Computed values

formula; symmetry; functional; phonon-limited resistivity at 77 K by Ziman's formula in r2SCAN, with any correction for spin-orbit coupling [μΩ cm]
RuPtAl2; P4/mmm, #123; the Boltzmann equation for a metal (r2SCAN, scaled by Ziman's formula, with PBEsol's spin-orbit correction); 1.74